Computed values

Formula  Symmetry  System  Theory  Remark  Result
tetragonal zinc aluminum telluride  I-4  p-type transport  HSE06 + spin-orbit coupling  -  maximum S²σ/τ at 300 K 7.2 ×10¹⁰ W/(m K² s); maximum S²σ/τ at 600 K 22 ×10¹⁰ W/(m K² s); maximum S²σ/τ at 900 K 39 ×10¹⁰ W/(m K² s)
orthorhombic K2AgBi  Cmcm  p-type transport  r2SCAN + spin-orbit coupling  The undoped crystal's own electrons and holes change the coefficient by 10 μV/K or more up to 10¹⁸ per cm³ at 900 K, and the second set's often at heavier doping and lower temperature too. Those values hang on the gap, and on giving electrons and holes the same relaxation time. r2SCAN usually makes a gap too narrow. HSE06 gives these bands a gap of 1.12 eV  maximum S²σ/τ at 300 K 19 ×10¹⁰ W/(m K² s); maximum S²σ/τ at 600 K 32 ×10¹⁰ W/(m K² s); maximum S²σ/τ at 900 K 40 ×10¹⁰ W/(m K² s)
orthorhombic magnesium dititanate  Cmc21  p-type transport  HSE06 + spin-orbit coupling  -  maximum S²σ/τ at 300 K 16 ×10¹⁰ W/(m K² s); maximum S²σ/τ at 600 K 33 ×10¹⁰ W/(m K² s); maximum S²σ/τ at 900 K 40 ×10¹⁰ W/(m K² s)
tetragonal silver orthophosphate  I-42m  mobile electrons  r2SCAN + spin-orbit coupling  The undoped crystal's own electrons and holes change the coefficient by 10 μV/K or more up to 10¹⁸ per cm³ at 600 K and up to 10¹⁹ at 900 K, and the second set's often at heavier doping and lower temperature too. Those values hang on the gap, and on giving electrons and holes the same relaxation time. r2SCAN usually makes a gap too narrow. HSE06 gives these bands a gap of 1.64 eV  maximum S²σ/τ at 300 K 2.6 ×10¹⁰ W/(m K² s); maximum S²σ/τ at 600 K 7.2 ×10¹⁰ W/(m K² s); maximum S²σ/τ at 900 K 13 ×10¹⁰ W/(m K² s)
monoclinic Cu2Al2TeS3  C2  p-type transport  r2SCAN + spin-orbit coupling  -  maximum S²σ/τ at 300 K 19 ×10¹⁰ W/(m K² s); maximum S²σ/τ at 600 K 37 ×10¹⁰ W/(m K² s); maximum S²σ/τ at 900 K 45 ×10¹⁰ W/(m K² s)
YNb3S6  P63/mcm  holes  HSE06 + spin-orbit coupling  -  maximum S²σ/τ at 300 K 5.2 ×10¹⁰ W/(m K² s); maximum S²σ/τ at 600 K 17 ×10¹⁰ W/(m K² s); maximum S²σ/τ at 900 K 33 ×10¹⁰ W/(m K² s)
Li3SmBi2  P-3m1  electrons  hybrid DFT (HSE06)  -  (PF/τ)_max (300 K, abs(S) ≥ 100 μV/K) 9.7 ×10¹⁰ W/(m K² s); (PF/τ)_max (600 K, abs(S) ≥ 100 μV/K) 37 ×10¹⁰ W/(m K² s)
dolomite (calcium magnesium carbonate)  -  mobile electrons  HSE06 + spin-orbit coupling  -  maximum S²σ/τ at 300 K 6.8 ×10¹⁰ W/(m K² s); maximum S²σ/τ at 600 K 20 ×10¹⁰ W/(m K² s); maximum S²σ/τ at 900 K 31 ×10¹⁰ W/(m K² s)